1. Cu2ZnSiS2Te2 (C2, monoclinic), -0.75% biaxial strain in the (001) plane: PET-MAD-S 1.6 (machine-learned potential) min. optical phonon freq. at Γ (imag. as negative) 70.52 cm⁻¹
2. LiSrZnF6 (P312, trigonal), +0.75% biaxial strain in the (0001) plane: HSE06 min. optical phonon freq. at Γ (imag. as negative) -385.9 cm⁻¹
3. Pt2Ge (P63/mmc): PBEsol min. optical phonon freq. at Γ (imag. as negative) -114.4 cm⁻¹
4. Ta2NbWRu2 (Cmmm, orthorhombic), +3% uniaxial strain along [001], other dimensions held: r2SCAN min. optical phonon freq. at Γ (imag. as negative) 94.45 cm⁻¹
5. AlPS2Se2 (C2, monoclinic): LDA min. optical phonon freq. at Γ (imag. as negative) 60.99 cm⁻¹
6. Ru5Ni (P-6m2, hexagonal): r2SCAN min. optical phonon freq. at Γ (imag. as negative) 81.60 cm⁻¹
7. Rb5BrI4 (I4/mmm): PBEsol min. optical phonon freq. at Γ (imag. as negative) 15.00 cm⁻¹, ⟨ε_∞⟩ 2.813, orientationally averaged refractive index in the long-wavelength limit 1.677, refractive index difference n_e − n_o -0.002
8. PtN2O2 (R-3m, rhombohedral), +1.5% biaxial strain in the (0001) plane: r2SCAN+D3(BJ) min. optical phonon freq. at Γ (imag. as negative) 61.94 cm⁻¹
9. LuScTa2O8 (P2, monoclinic): MACE-MPA-0 (machine-learned potential) min. optical phonon freq. at Γ (imag. as negative) 94.54 cm⁻¹
10. PtAu5 (Cmmm): PBEsol min. optical phonon freq. at Γ (imag. as negative) 76.93 cm⁻¹
11. Pb3SnSTe3 (R3m, rhombohedral), +1% uniaxial strain along [0001]: PBEsol min. optical phonon freq. at Γ (imag. as negative) 35.33 cm⁻¹
12. Zn2GeO4 (I-42d, tetragonal), at 9 GPa: PBEsol min. optical phonon freq. at Γ (imag. as negative) 74.53 cm⁻¹, ⟨ε_∞⟩ 4.024, orientationally averaged refractive index in the long-wavelength limit 2.006, refractive index difference n_e − n_o -0.024; vs lab value: Zn2GeO4 (R-3) at ambient pressure: refractive index = 1.769 (at 589 nm, middle principal value)
13. Sb2SSeTe (C2/m, monoclinic): r2SCAN+D3(BJ) min. optical phonon freq. at Γ (imag. as negative) 44.82 cm⁻¹
14. Cs2PdH6 (Fm-3m, cubic), at 3 GPa: r2SCAN min. optical phonon freq. at Γ (imag. as negative) 71.95 cm⁻¹, ⟨ε_∞⟩ 2.950, orientationally averaged refractive index in the long-wavelength limit 1.718, refractive index difference n_e − n_o 0.000
15. TaCu2Al3 (P4mm, tetragonal): MACE-MPA-0 (machine-learned potential) min. optical phonon freq. at Γ (imag. as negative) 62.17 cm⁻¹
16. K2Li2PtO4 (C2/m), +1% uniaxial strain along [001], other dimensions held: PBEsol min. optical phonon freq. at Γ (imag. as negative) 82.13 cm⁻¹
17. TiCu5 (Cmmm, orthorhombic): SevenNet-l3i5 (machine-learned potential) min. optical phonon freq. at Γ (imag. as negative) 134.6 cm⁻¹
18. Ta2Se (P4/nmm, tetragonal), +1.6% uniaxial strain along [100]: HSE06+D3(BJ) min. optical phonon freq. at Γ (imag. as negative) 56.03 cm⁻¹
19. GaAlB2Sb4 (Pmm2, orthorhombic), +1% biaxial strain in the (001) plane: PBEsol min. optical phonon freq. at Γ (imag. as negative) 63.26 cm⁻¹
20. AuCdAs (P3m1): HSE06 (remark: doubtful: it relaxed to a cell whose proportions differ from the given one's by over 8%) min. optical phonon freq. at Γ (imag. as negative) 71.71 cm⁻¹
21. TiPtZn (P4/nmm, tetragonal): PBEsol min. optical phonon freq. at Γ (imag. as negative) 75.84 cm⁻¹
22. AgLaCoAl2 (P4/mmm, tetragonal): PBEsol min. optical phonon freq. at Γ (imag. as negative) -62.37 cm⁻¹
23. Pd4Cu (I4/mmm, tetragonal): PBEsol min. optical phonon freq. at Γ (imag. as negative) 88.95 cm⁻¹
24. β-HgI2, at 1 GPa: MACE-MPA-0+D3(BJ) (machine-learned potential) min. optical phonon freq. at Γ (imag. as negative) 16.31 cm⁻¹